| compound | space group | method | indium 5s occupation number per atom | E$_{F}$-referenced center of mass of the occupied In 5s partial DOS [eV] | indium 5p occupation number per atom | E$_{F}$-referenced center of mass of the occupied In 5p partial DOS [eV] |
|---|---|---|---|---|---|---|
| orthorhombic Sr-In compound Sr$_{2}$In | Pnma | r2SCAN | 1.7 | -5.00 | 3.5 | -0.79 |